Computed values

Within isotropic Eliashberg theory in r2SCAN, hexagonal InY$_3$N$_2$ (space group P6$_3$/mmc, hexagonal) is found to have a superconducting temperature by isotropic Eliashberg theory of 1.3 K.

orthorhombic Ti$_4$GeN$_2$ (space group Cmcm, orthorhombic) was studied in isotropic Eliashberg theory in PBEsol, where its superconducting temperature by isotropic Eliashberg theory equals 0.0 K.

Within Eliashberg theory (on r2SCAN's linear response, with PBEsol's spin-orbit correction), Hf3Si (space group Pm-3n) (spin-orbit: if heavy) is found to have a superconducting temperature by isotropic Eliashberg theory of 8.7 K, a superconducting temperature by anisotropic Eliashberg theory in r2SCAN, with any correction for spin-orbit coupling of 9.3 K, an electron-phonon coupling λ of 1.06, a logarithmic mean energy of the phonons that couple in r2SCAN, with any correction for spin-orbit coupling of 11.5 meV, a Sommerfeld coefficient γ in r2SCAN, with any correction for spin-orbit coupling of 20.85 mJ/(mol K²) and a London penetration depth without defects in r2SCAN, with any correction for spin-orbit coupling of 68 nm.

Within isotropic Eliashberg theory in PBEsol, tetragonal Ru$_2$BaB$_2$ (space group I4/mmm, tetragonal) is found to have a superconducting temperature by isotropic Eliashberg theory of 3.6 K.

hexagonal Sn$_3$Ba (space group P6$_3$/mmc, hexagonal) was studied in isotropic Eliashberg theory in PBEsol, where its superconducting temperature by isotropic Eliashberg theory equals 1.5 K.

BaZnGe3 (space group I4mm) was studied in isotropic Eliashberg theory in r2SCAN, where its superconducting temperature by isotropic Eliashberg theory equals 1.8 K.